Computed values

PmPuBr5 in P2_1/m; r²SCAN+rVV10; unit cell volume 429.5 Å³; number of atoms in the cell 14
Sn6C5 in C2/m; PBE+D3; unit cell volume (22 atoms) 346.9 Å³; volume per atom 15.77 Å³
RbLiMoO4 in P6_3; r²SCAN; unit cell volume 251.3 Å³; number of atoms in the cell 14; volume per atom 17.95 Å³
Pt; r²SCAN; unit cell volume (4 atoms) 61.34 Å³
MnZn3 in P4/mmm; SevenNet-0 (machine-learned potential) (remark: doubtful); unit cell volume (4 atoms) 55.23 Å³
CdBeO2 in Pna2_1; HSE; unit cell volume 167.8 Å³; number of atoms in the cell 16
NaAgAlF6 in C2; HSE; unit cell volume (Z = 2) 246.4 Å³
elpasolite Cs2NaInCl6; LAK; unit cell volume (Z = 4) 1164 Å³; volume per atom 29.10 Å³
GaAl2As3 in P31m; r²SCAN; unit cell volume (12 atoms) 274.2 Å³; volume per atom 22.85 Å³
VZn3Ga3 in R-3m; HSEsol; unit cell volume (hexagonal axes, Z = 3) 321.7 Å³
Na3LiCl4 in Pm-3m; PBE+D3(BJ); unit cell volume 163.1 Å³; number of atoms in the cell 8
Mg6Pt2Au in Immm; r²SCAN; unit cell volume (18 atoms) 372.6 Å³
barite-type KBF4; r²SCAN+rVV10; unit cell volume (24 atoms) 310.2 Å³
ErAl2 in Fd-3m; r²SCAN; unit cell volume (24 atoms) 471.5 Å³
SbOCl in R-3; r²SCAN+rVV10; unit cell volume (hexagonal axes) 2583 Å³; number of atoms in the cell 108
MgLuNi2P2 in P-3m1; r²SCAN; unit cell volume 91.39 Å³; number of formula units Z 1